Crystal; Symmetry; Functional; Result
Pd8B3C; P422; MS0; "volume of the unit cell 138.7 Å³; number of formula units Z 1; volume per atom 11.56 Å³"
Pd5SnSi; P4/mmm; vdW-DF; "cell volume 119.3 Å³; number of formula units Z 1"
In5Cd2Mg5; C2/m; r²SCAN; cell volume (Z = 2) 548.4 Å³
Sc2RuCo3; R-3m; r²SCAN; "cell volume V (hexagonal axes) 261.0 Å³; number of formula units Z 3"
CsSc3Au2Te6; C2/m; PET-OMat-S (machine-learned potential); "volume of the conventional unit cell 759.8 Å³; number of atoms in the cell 24; volume per atom 31.66 Å³"
WCoPb2O6; C2/m; r²SCAN; "cell volume 252.8 Å³; number of atoms in the cell 20"
La2Sb; I4/mmm; r2SCAN+rVV10; "cell volume V 389.9 Å³; number of atoms in the cell 12; volume per atom 32.49 Å³"
TmPd2In; Fm-3m; r²SCAN; "volume of the unit cell 297.8 Å³; number of atoms in the cell 16; volume per atom 18.61 Å³"
CrTa4NbGe6; P2/m; r2SCAN+rVV10; "cell volume 211.1 Å³; number of atoms in the cell 12; volume per atom 17.59 Å³"
CsBr2; C2/m; r²SCAN; "volume of the unit cell 543.1 Å³; number of formula units Z 4"
MoW3Ta; Fmm2; r2SCAN+SOC; "cell volume V 324.2 Å³; number of atoms in the cell 20"
CuBrCl5; P-1; PBE; volume of the unit cell (Z = 1) 259.4 Å³
SiO2; P2_1; PBE; "cell volume V (Z = 4) 188.5 Å³; volume per atom 15.71 Å³"
Pd3La4Sb8; P-4m2; r2SCAN+rVV10; unit cell volume (15 atoms) 403.8 Å³
SrN; Fm-3m; r²SCAN; "cell volume V 153.3 Å³; number of atoms in the cell 8"
TaTi7C8; Fm-3m; r²SCAN; volume of the unit cell (64 atoms) 656.6 Å³
InAuCoPd; Pmmm; PET-OMat-S (machine-learned potential); "unit cell volume 64.59 Å³; number of formula units Z 1"
CdCuLu; P6_3/mmc; PBEsol; "cell volume V (6 atoms) 114.5 Å³; volume per atom 19.08 Å³"
Mo3Ti3SiGe2; P-62m; PBE; "conventional cell volume 140.6 Å³; number of atoms in the cell 9"
Al3Au2PtTi2Hf; Amm2; r2SCAN+SOC; "unit-cell volume 304.2 Å³; number of formula units Z 2"
Na3PO4; Fm-3m; r²SCAN; "volume of the unit cell 949.8 Å³; number of atoms in the cell 64"
EuCu4P3; P4/mmm; SevenNet-0 (machine-learned potential); "cell volume V 121.1 Å³; number of formula units Z 1; volume per atom 15.14 Å³"
rhombohedral perovskite AlLaO3; -; CHGNet 0.3.0 (machine-learned potential); unit cell volume (hexagonal axes, 30 atoms) 334.3 Å³
Zn2TlCsP2; P-3m1; HSE06; "unit cell volume 158.3 Å³; number of formula units Z 1; volume per atom 26.38 Å³"